First-principles data

r2SCAN+rVV10 with HSE06 band edges predicts that a missing Si atom in Ba2Se4Si (space group P2_1/m) (at the chemical potential limit most favorable to the defect) has a formation energy at the VBM for charge state -4 of 8.81 eV.